Simulation summary

Crystal, Symmetry, Theory, Result
YAgTe2, No. 113, r²SCAN, unit cell volume (Z = 2) 239.4 Å³
LaNiSiN, P4/nmm, PBEsol, unit-cell volume (8 atoms) 119.2 Å³
TaNbAl6, No. 65, PBEsol, unit cell volume (48 atoms) 749.6 Å³
NbSi2, No. 63, CHGNet 0.3.0 (machine-learned potential), volume of the unit cell 182.1 Å³; number of atoms in the cell 12
TaNi2Pt, No. 139, r²SCAN, volume of the conventional unit cell 106.3 Å³; number of formula units Z 2
Ta3NbC4, No. 65, PBEsol, volume of the conventional unit cell (16 atoms) 175.4 Å³
Hf2InC MAX phase, -, r²SCAN+D4, cell volume V (8 atoms) 139.8 Å³
CoGe, No. 194, PET-OMat-S (machine-learned potential), volume of the conventional unit cell 55.02 Å³; number of formula units Z 2
MgScAu2Si2, No. 187, LDA, cell volume V (6 atoms) 100.8 Å³
BaPtGa3, No. 107, vdW-DF2, conventional cell volume 251.9 Å³; number of formula units Z 2; volume per atom 25.19 Å³
CuGeC, No. 143, r²SCAN, unit cell volume 1062 Å³; number of formula units Z 24
In5P2As2Sb, No. 160, MACE-MPA-0+D3(BJ) (machine-learned potential), "unit cell volume (hexagonal axes, 30 atoms) 858.8 Å³"
CsRaNbS4, No. 11, r²SCAN+rVV10, cell volume V (14 atoms) 453.6 Å³
K3RbSeTe, R3m, PBEsol, "cell volume V (hexagonal axes, 18 atoms) 750.3 Å³"
TaRhGe, No. 62, PET-MAD-S 1.6 (machine-learned potential), conventional cell volume (Z = 4) 183.0 Å³
MgCd2Zn3Se6, No. 8, r²SCAN, volume of the unit cell (24 atoms) 606.6 Å³
Ca3La3Sn2, No. 47, PET-OMat-S (machine-learned potential), cell volume V (Z = 1) 259.3 Å³; volume per atom 32.41 Å³
Be2Si7S16, No. 121, HSE06, volume of the conventional unit cell (Z = 2) 1159 Å³; volume per atom 23.18 Å³
Hf3ZrSi4S4, No. 107, PBE, cell volume 404.9 Å³; number of formula units Z 2
Al4N3P, No. 6, HISS, volume of the unit cell (8 atoms) 98.29 Å³
Ru5Si3, No. 55, PBEsol, unit cell volume 204.0 Å³; number of atoms in the cell 16
Ge4SSe3, R-3m, HSE06, unit cell volume (hexagonal axes) 516.5 Å³; number of atoms in the cell 24
LaYCu2O2Te2, No. 99, r²SCAN, cell volume 156.4 Å³; number of atoms in the cell 8
FrPdO2, No. 63, PBEsol, volume of the conventional unit cell (16 atoms) 393.0 Å³
Sr4GaSn11O16, No. 1, HSE06, volume of the conventional unit cell (Z = 2) 1187 Å³; volume per atom 18.55 Å³
CaNiCl5, No. 15, PBEsol, volume of the conventional unit cell 621.5 Å³; number of atoms in the cell 28; volume per atom 22.20 Å³
Mn5FeCo6, Cmmm, r²SCAN, unit cell volume (Z = 2) 275.0 Å³
Ir7Hg, Fm-3m, PBEsol, unit cell volume 470.3 Å³; number of formula units Z 4; volume per atom 14.70 Å³
Ag2Ga4Al3, No. 2, r²SCAN, unit cell volume (9 atoms) 157.7 Å³; volume per atom 17.52 Å³
WOs3Ir3, No. 176, r²SCAN, volume of the unit cell 199.9 Å³; number of formula units Z 2; volume per atom 14.28 Å³
KIO3, R3c, PBEsol, unit cell volume (hexagonal axes) 515.0 Å³; number of formula units Z 6
Mn5In2Si, No. 139, r²SCAN, volume of the unit cell (16 atoms) 254.1 Å³